Calculated properties

DFT-r2SCAN run on monoclinic PdCaSi [P2_1/c] finished: vibrational free energy F_vib at T = 50 K = 34 meV per atom, vibrational free energy F_vib at T = 100 K = 30 meV per atom, vibrational free energy F_vib at T = 200 K = 13 meV per atom, vibrational free energy F_vib at T = 298 K = -16 meV per atom, vibrational free energy F_vib at T = 600 K = -144 meV per atom, vibrational free energy F_vib at T = 1000 K = -374 meV per atom
DFT-r2SCAN run on YAuO3 [P21/m] finished: vibrational free energy F_vib at T = 50 K = 63 meV per atom, vibrational free energy F_vib at T = 100 K = 61 meV per atom, vibrational free energy F_vib at T = 200 K = 51 meV per atom, vibrational free energy F_vib at T = 298 K = 33 meV per atom, vibrational free energy F_vib at T = 600 K = -58 meV per atom, vibrational free energy F_vib at T = 1000 K = -234 meV per atom